Simulation summary

Task: estimate the r2SCAN+rVV10 with HSE06 band edges result for V_Te in ordered Cd0.75Zn0.25Te [I-42m, #121].
Answer: zero-phonon line for hole capture in charge state +1 1.15 eV, mean phonon energy of the q → q + 1 hole-capture transition with q = +1 7 meV and ΔEb (classical, nonradiative hole capture, q = +1) 0.00 eV

Q: What does r²SCAN give for the Mn-Fe-Co compound MnFe2Co [I4/mmm, #139]?
A: The average atomic basin volume of manganese from Bader analysis is 11.0 Å³, the average atomic basin volume of iron from Bader analysis is 11.8 Å³ and the average atomic basin volume of cobalt from Bader analysis is 12.5 Å³.